Computed values

CoLiRb2H6 (P-3m1) was studied in DFT-r2SCAN, where its CV at 50 K equals 44 J/(mol K), its CV at 100 K equals 69 J/(mol K), its CV at 200 K equals 99 J/(mol K), its CV at 298 K equals 127 J/(mol K), its CV at 600 K equals 187 J/(mol K) and its CV at 1000 K equals 220 J/(mol K). HfGeO4 (I41/amd) was studied in DFT-r2SCAN, where its CV at 50 K equals 13.8 J/(mol K), its CV at 100 K equals 45.0 J/(mol K), its CV at 200 K equals 86.4 J/(mol K), its CV at 298 K equals 108.6 J/(mol K), its CV at 600 K equals 135.6 J/(mol K) and its CV at 1000 K equals 144.0 J/(mol K). Au4Ti (I4/m) was studied in DFT-r2SCAN, where its CV at 50 K equals 60.0 J/(mol K), its CV at 100 K equals 98.0 J/(mol K), its CV at 200 K equals 116.5 J/(mol K), its CV at 298 K equals 121.0 J/(mol K), its CV at 600 K equals 124.0 J/(mol K) and its CV at 1000 K equals 124.5 J/(mol K). Co6SrO11 (P63/mmc) was studied in r²SCAN+U, where its CV at 50 K equals 27 J/(mol K), its CV at 100 K equals 94 J/(mol K), its CV at 200 K equals 229 J/(mol K), its CV at 298 K equals 313 J/(mol K), its CV at 600 K equals 407 J/(mol K) and its CV at 1000 K equals 432 J/(mol K).